Calculated properties

- barium molybdenum fluoride BaMoF7 (P21/c, No. 14): r²SCAN+U unit cell volume 550.1 Å³, number of atoms in the cell 36
- β-magnesium molybdate (C2/m, No. 12): r2SCAN unit cell volume (48 atoms) 640.3 Å³, volume per atom 13.34 Å³
- B2 CoFe: EAM (force field) unit cell volume 22.75 Å³, number of atoms in the cell 2
- copper iron antimonide CuFeSb (P4/nmm, No. 129): r2SCAN unit cell volume (Z = 2) 95.67 Å³, volume per atom 15.94 Å³
- Sn2VS4Te2 (Cm, No. 8): rev-vdW-DF2 unit cell volume 439.1 Å³, number of atoms in the cell 18
- gallium aluminum arsenide Ga3AlAs4 (P3m1, No. 156): LDA unit cell volume 177.4 Å³, number of atoms in the cell 8, volume per atom 22.18 Å³
- AgAsSe2 (R-3m): r2SCAN unit cell volume (hexagonal axes, 12 atoms) 257.4 Å³
- zirconium indium nitride ZrIn3N4 (Pm-3m, No. 221): LDA unit cell volume 99.54 Å³, number of formula units Z 1, volume per atom 12.44 Å³